DFT results

rVV10 predicts that GeLiNiSc (F-43m) has a volume of the conventional unit cell of 225.2 Å³ and a number of formula units Z of 4.
DFT-r2SCAN gives HfO6SbY (P-1) a volume of the conventional unit cell (Z = 2) of 219.8 Å³.
DFT-PBEsol gives Ge2N4Sn (R3m) a volume of the conventional unit cell (hexagonal axes) of 464.9 Å³ and a number of formula units Z of 6.
DFT-r2SCAN gives Co2LaSi2 (Fmmm) a volume of the conventional unit cell of 320.8 Å³, a number of atoms in the cell of 20 and a volume per atom of 16.04 Å³.
r2SCAN+rVV10 gives Br12Ga4Rb4Si (P1) a volume of the conventional unit cell (21 atoms) of 730.6 Å³.
r2SCAN+rVV10 gives BaGe2I6 (R-3m) a volume of the conventional unit cell (hexagonal axes) of 1079 Å³, a number of atoms in the cell of 27 and a volume per atom of 39.98 Å³.
SevenNet-l3i5 (machine-learned potential) predicts that Ge4Pb2SiSn (Amm2) has a volume of the conventional unit cell of 464.2 Å³ and a number of atoms in the cell of 16.
DFT-HSE06 gives Co4MgZr (F-43m) a volume of the conventional unit cell of 344.2 Å³, a number of formula units Z of 4 and a volume per atom of 14.34 Å³.
r2SCAN+rVV10 gives Se4SnW (P2/m) a volume of the conventional unit cell of 144.8 Å³, a number of atoms in the cell of 6 and a volume per atom of 24.13 Å³.
SevenNet-l3i5 (machine-learned potential) gives Ga2N7Sc5 (C2/m) a volume of the conventional unit cell (Z = 2) of 310.6 Å³ and a volume per atom of 11.09 Å³.
PET-OMat-S (machine-learned potential) predicts that Ca8Pd (Fm-3m) has a volume of the conventional unit cell (Z = 4) of 1418 Å³.
DFT-r2SCAN predicts that Al16Ni7Ti6 (Fm-3m) has a volume of the conventional unit cell of 1616 Å³ and a number of formula units Z of 4.
r2SCAN+rVV10 gives monoclinic CoSb2 (P2_1/c) a volume of the conventional unit cell (12 atoms) of 238.0 Å³.
HSEsol predicts that AlW (P4/mmm) has a volume of the conventional unit cell of 30.02 Å³ and a number of formula units Z of 1.
DFT-r2SCAN predicts that Pd4Ag4Au (I4/mmm) has a volume of the conventional unit cell of 291.2 Å³ and a number of atoms in the cell of 18.
HISS gives Fe5Zn (Cmmm) (remark: doubtful: it relaxed to a cell whose proportions differ from the given one's by over 8%) a volume of the conventional unit cell of 159.4 Å³, a number of atoms in the cell of 12 and a volume per atom of 13.28 Å³.